| compound | symmetry | theory | remark | largest site-resolved magnetic moment [Bohr magnetons] | magnetization [T] | min(E_non-FM) − EFM [meV per magnetic atom] |
|---|---|---|---|---|---|---|
| Cu9O8 | Cmmm, no. 65 | DFT (r2SCAN) | the magnetic order is undecided | 0.61 | 0.06 | -22 |
| CrNbO4 | I41md | r2SCAN+U | - | 2.41 | 0.00 | -1 |
| Ni2MnGeO6 | R3, no. 146 | r2SCAN+U | - | 2.56 | 0.12 | -42 |
| Li3Mn2P2F | I4mm, no. 107 | DFT (r2SCAN) | - | 3.64 | 0.00 | -570.9 |